r²SCAN gives Mg3Zr12Ti in P4/mmm a Zr 4d PDOS at E_F (states/eV/Zr atom) of 1.11 and a Ti 3d PDOS at E_F (states/eV/Ti atom) of 0.93.
r²SCAN gives tetragonal Rh6RuFe in P4/mmm, tetragonal a Fe 3d PDOS at E_F (states/eV/Fe atom) of 0.48, a Ru 4d PDOS at E_F (states/eV/Ru atom) of 1.24 and a Rh 4d PDOS at E_F (states/eV/Rh atom) of 0.74.
r²SCAN predicts that tetragonal Sn3Sc4La2O2 in I4/mmm, tetragonal has a La 5d PDOS at E_F (states/eV/La atom) of 0.39, a La 4f PDOS at E_F (states/eV/La atom) of 0.065, a Sc 3d PDOS at E_F (states/eV/Sc atom) of 0.55, a Sn 5s PDOS at E_F (states/eV/Sn atom) of 0.004, a Sn 5p PDOS at E_F (states/eV/Sn atom) of 0.10 and an O 2p PDOS at E_F (states/eV/O atom) of 0.026.
r²SCAN predicts that tetragonal ZnAgCu2Mg2Sc2 in P-4m2, tetragonal has a Sc 3d PDOS at E_F (states/eV/Sc atom) of 1.35, a Cu 3d PDOS at E_F (states/eV/Cu atom) of 0.11, an Ag 4d PDOS at E_F (states/eV/Ag atom) of 0.058 and a Zn 3d PDOS at E_F (states/eV/Zn atom) of 0.013.
r²SCAN gives L10 PtNi in P4/mmm, tetragonal a Ni 3d PDOS at E_F (states/eV/Ni atom) of 1.29 and a Pt 5d PDOS at E_F (states/eV/Pt atom) of 0.51.
r²SCAN predicts that orthorhombic AlCaAs in Pnma, orthorhombic has a Ca 3d PDOS at E_F (states/eV/Ca atom) of 0.049, an Al 3p PDOS at E_F (states/eV/Al atom) of 0.11, an As 4s PDOS at E_F (states/eV/As atom) of 0.014 and an As 4p PDOS at E_F (states/eV/As atom) of 0.039.
r²SCAN predicts that cubic Co10WB3 in Fm-3m, cubic has a W 5d PDOS at E_F (states/eV/W atom) of 0.30, a Co 3d PDOS at E_F (states/eV/Co atom) of 0.63 and a B 2p PDOS at E_F (states/eV/B atom) of 0.088.
r²SCAN predicts that orthorhombic manganese diphosphide in Pnnm, orthorhombic has a Mn 3d PDOS at E_F (states/eV/Mn atom) of 0.70 and a P 3p PDOS at E_F (states/eV/P atom) of 0.084.
r²SCAN gives trigonal GaIn2Ag4 in P3m1, trigonal an Ag 4d PDOS at E_F (states/eV/Ag atom) of 0.053, an In 5s PDOS at E_F (states/eV/In atom) of 0.14, an In 5p PDOS at E_F (states/eV/In atom) of 0.34, a Ga 4s PDOS at E_F (states/eV/Ga atom) of 0.12 and a Ga 4p PDOS at E_F (states/eV/Ga atom) of 0.38.
r²SCAN predicts that cubic scandium in Fm-3m, cubic has a Sc 3d PDOS at E_F (states/eV/Sc atom) of 0.84.
r²SCAN gives tetragonal AlZn3Ni12 in P4/mmm, tetragonal a Ni 3d PDOS at E_F (states/eV/Ni atom) of 0.65, a Zn 3d PDOS at E_F (states/eV/Zn atom) of 0.024 and an Al 3p PDOS at E_F (states/eV/Al atom) of 0.14.
r²SCAN+rVV10 gives monoclinic Y10Sb3Se7 in C2/m, monoclinic an Y 4d PDOS at E_F (states/eV/Y atom) of 0.72, a Sb 5s PDOS at E_F (states/eV/Sb atom) of 0.007, a Sb 5p PDOS at E_F (states/eV/Sb atom) of 0.12 and a Se 4p PDOS at E_F (states/eV/Se atom) of 0.068.
r²SCAN predicts that hexagonal BiSnAg6 in P-6m2, hexagonal has an Ag 4d PDOS at E_F (states/eV/Ag atom) of 0.048, a Sn 5s PDOS at E_F (states/eV/Sn atom) of 0.069, a Sn 5p PDOS at E_F (states/eV/Sn atom) of 0.60, a Bi 6s PDOS at E_F (states/eV/Bi atom) of 0.038 and a Bi 6p PDOS at E_F (states/eV/Bi atom) of 0.64.
r²SCAN gives trigonal Ga6RuCa2 in P-3m1, trigonal a Ca 3d PDOS at E_F (states/eV/Ca atom) of 0.15, a Ru 4d PDOS at E_F (states/eV/Ru atom) of 0.69, a Ga 4s PDOS at E_F (states/eV/Ga atom) of 0.029 and a Ga 4p PDOS at E_F (states/eV/Ga atom) of 0.24.
r²SCAN gives tetragonal Al5PdLa in P4/mmm, tetragonal a La 5d PDOS at E_F (states/eV/La atom) of 0.43, a La 4f PDOS at E_F (states/eV/La atom) of 0.15, a Pd 4d PDOS at E_F (states/eV/Pd atom) of 0.15 and an Al 3p PDOS at E_F (states/eV/Al atom) of 0.26.
r²SCAN gives Sr2Ir2Ga in C2/c a Sr 4d PDOS at E_F (states/eV/Sr atom) of 0.20, an Ir 5d PDOS at E_F (states/eV/Ir atom) of 0.52, a Ga 4s PDOS at E_F (states/eV/Ga atom) of 0.050 and a Ga 4p PDOS at E_F (states/eV/Ga atom) of 0.46.
r²SCAN gives tetragonal Mg2ScLa in P4/mmm, tetragonal a La 5d PDOS at E_F (states/eV/La atom) of 1.53, a La 4f PDOS at E_F (states/eV/La atom) of 0.14 and a Sc 3d PDOS at E_F (states/eV/Sc atom) of 1.16.
r²SCAN gives Sc3Cu2Ga in P-3m1 a Sc 3d PDOS at E_F (states/eV/Sc atom) of 0.87, a Cu 3d PDOS at E_F (states/eV/Cu atom) of 0.13, a Ga 4s PDOS at E_F (states/eV/Ga atom) of 0.014 and a Ga 4p PDOS at E_F (states/eV/Ga atom) of 0.35.
r²SCAN gives tetragonal AgLi in I41/amd, tetragonal an Ag 4d PDOS at E_F (states/eV/Ag atom) of 0.032.
r²SCAN+rVV10 predicts that orthorhombic NiLa4Te3 in Cmmm, orthorhombic has a La 5d PDOS at E_F (states/eV/La atom) of 0.95, a La 4f PDOS at E_F (states/eV/La atom) of 0.098, a Ni 3d PDOS at E_F (states/eV/Ni atom) of 0.25, a Te 5s PDOS at E_F (states/eV/Te atom) of 0.005 and a Te 5p PDOS at E_F (states/eV/Te atom) of 0.087.
r²SCAN predicts that orthorhombic NiLa in Cmcm, orthorhombic has a La 5d PDOS at E_F (states/eV/La atom) of 0.90, a La 4f PDOS at E_F (states/eV/La atom) of 0.084 and a Ni 3d PDOS at E_F (states/eV/Ni atom) of 0.31.
r²SCAN predicts that Mg3Pd2Ga7 in C2/c has a Pd 4d PDOS at E_F (states/eV/Pd atom) of 0.14, a Ga 4s PDOS at E_F (states/eV/Ga atom) of 0.065 and a Ga 4p PDOS at E_F (states/eV/Ga atom) of 0.28.
r²SCAN predicts that tetragonal ZnMn2Hf3 in P4/mmm, tetragonal has a Hf 5d PDOS at E_F (states/eV/Hf atom) of 0.78, a Mn 3d PDOS at E_F (states/eV/Mn atom) of 1.33 and a Zn 3d PDOS at E_F (states/eV/Zn atom) of 0.015.
r²SCAN predicts that Nb4SnC2Se in P-6m2 has a Nb 4d PDOS at E_F (states/eV/Nb atom) of 0.63, a Sn 5s PDOS at E_F (states/eV/Sn atom) of 0.028, a Sn 5p PDOS at E_F (states/eV/Sn atom) of 0.21, a C 2p PDOS at E_F (states/eV/C atom) of 0.073 and a Se 4p PDOS at E_F (states/eV/Se atom) of 0.090.